First-principles data

Within r2SCAN, Ca5P3O12F (space group P6_3/m, No. 176) is found to have a volume of the unit cell (42 atoms) of 521.6 Å³ and a volume per atom of 12.42 Å³.
Mg2ScCaSi2 (space group Pmn2_1, No. 31) was studied in r2SCAN, where its unit cell volume (12 atoms) equals 250.2 Å³ and its volume per atom equals 20.85 Å³.
Within SevenNet-0 (machine-learned potential), CuLaO3 (space group P2_1/c, No. 14) is found to have a conventional cell volume of 307.1 Å³, a number of formula units Z of 4 and a volume per atom of 15.35 Å³.
Within PBEsol, MnSbO2I (space group P2_1/m, No. 11) (remark: not the ground state) is found to have a volume of the unit cell of 204.1 Å³ and a number of atoms in the cell of 10.